Compound  Space group  Case  Method  Remark  Magnetic moment per atom [μB/atom]  expt.
intermetallic MnNi2In3  P4/mmm  at p = 3 GPa  DFT (PBEsol)  -  0.00  -
A15 Fe  -  -  r2SCAN+rVV10  -  2.68  Fe (Im-3m): saturation moment per atom 2.22 μB (from saturation magnetisation)
intermetallic Co3Cu2AgIn2  R3m  -  HSE06 hybrid DFT  -  0.72  -
B2 AlFe  -  -  MS-B86bl  -  0.33  -
manganese nickel phosphide (MnNiP)  P-62m  -  r2SCAN meta-GGA  -  0.00  -
intermetallic Y3Ag4Sn4  Immm  -  r2SCAN meta-GGA  -  0.00  -
niobium manganese germanide (NbMnGe)  P-62m  -  r2SCAN meta-GGA  -  0.00  -
CoCr2Se4  C2/m  -  r2SCAN meta-GGA  -  0.00  -
copper nickel ruthenium oxide (CuNiRu2O6)  C2/m  -  r2SCAN+U  -  0.30  -
TaMn2Co3  Cmmm  -  r2SCAN meta-GGA  -  1.67  -
lutetium tin oxide (Lu2Sn2O7)  Fd-3m  -  r2SCAN meta-GGA  -  0.00  -
MnN2O6  Pa-3  -  r2SCAN+rVV10  -  0.00  -
silver cadmium chloride (Ag5CdCl12)  P-1  -  r2SCAN+rVV10  -  0.00  -
zinc sulfide (Zn2S)  Pa-3  -  HSE06 hybrid DFT  -  0.00  -
potassium nickel neptunium oxide (K3NiNp2O9)  P-3m1  -  r2SCAN+U  -  0.00  -
KSbP2S6  P21  -  r2SCAN+rVV10  -  0.00  -
lithium nickel osmium oxide (Li4NiOsO6)  C2  -  r2SCAN+U  -  0.00  -
In2BiSe4I  Pnma  -  r2SCAN+rVV10  -  0.00  -
zinc iridium fluoride (ZnIrF6)  R-3  -  HSE06 hybrid DFT  -  0.12  -
lithium tin ruthenium oxide (Li4SnRuO6)  C2  -  r2SCAN meta-GGA  -  0.17  -
Am2O2Br  C2/m  -  r2SCAN meta-GGA  -  2.60  -
strontium manganese fluoride (SrMn2F6)  P-31m  -  r2SCAN+U  -  1.11  -
intermetallic CeZn2Al2  I4/mmm  -  r2SCAN meta-GGA  -  0.00  -
LaCo4Cu  P-6m2  -  r2SCAN meta-GGA  -  0.96  -
MnSiB  P21/m  -  r2SCAN meta-GGA  -  0.00  -
barium silver nickel fluoride (BaAgNiF6)  C2  -  r2SCAN+U  -  0.00  -
lanthanum cerium neptunium nitride (La2CeNpN4)  P2/m  -  r2SCAN meta-GGA  -  0.00  -
FeK2Ge3Se8  P21  -  PBE+D3  D3 may have made this false; in its own antiferromagnetic order  0.00  -
Ti4WCu3  P4/mmm  -3% biaxial strain in the (100) plane  DFT (PBEsol)  -  0.20  -
cesium nickel cobalt fluoride (Cs2NiCo3F12)  C2/m  -  r2SCAN+U  -  0.17  -
CrSeS  P3m1  -  DFT-LDA  -  0.68  -
uranium platinum carbide (U2PtC2)  I4/mmm  -  DFT (PBEsol)  -  0.46  -